Calculated properties

When Hg$_8$SeS$_3$Te$_4$ (space group C2) is calculated with optPBE-vdW, the unit cell volume (32 atoms) is 1044 Å³.
We ran r²SCAN+rVV10 on calcium strontium orthosilicate (SrCaSiO$_4$) (space group P2$_1$/c) and found that its unit cell volume is 358.1 Å³, its number of atoms in the cell is 28 and its volume per atom is 12.79 Å³.
We ran PET-OMat-S (machine-learned potential) on Co2NiSi2 (space group R3m) and found that its unit cell volume (hexagonal axes) is 163.5 Å³ and its number of atoms in the cell is 15.
We ran HSE12s on GaInAs$_2$ (space group Pmc2$_1$) and found that its unit cell volume is 203.7 Å³ and its number of atoms in the cell is 8.
We ran r²SCAN on HfPt (space group Pnma) and found that its unit cell volume is 149.1 Å³ and its number of atoms in the cell is 8.
We ran r²SCAN on Cs2CoCrS4 (space group C2) and found that its unit cell volume (Z = 2) is 472.8 Å³ and its volume per atom is 29.55 Å³.
We ran r²SCAN on CsRbHCl (space group R3m) and found that its unit cell volume (hexagonal axes, 12 atoms) is 417.9 Å³.
When ZrW$_3$O$_8$ (space group P1) is calculated with GGA-PBEsol, the unit cell volume is 125.2 Å³ and the number of atoms in the cell is 12.
We ran B3LYP on alpha-manganese(II) sulfide (space group Fm$\bar{3}$m) and found that its unit cell volume (8 atoms) is 146.6 Å³.
We ran GGA-PBEsol on V3Mn6ZnCd2 (space group Cmmm) (remark: doubtful) and found that its unit cell volume (Z = 2) is 314.8 Å³.
When Ti$_2$CuPtGa$_2$ (space group P$\bar{6}$m2) is calculated with r²SCAN+SOC, the unit cell volume (6 atoms) is 88.84 Å³ and the volume per atom is 14.81 Å³.
When RhSc$_3$S$_6$ (space group R$\bar{3}$) is calculated with HSE, the unit cell volume (hexagonal axes, 30 atoms) is 592.4 Å³.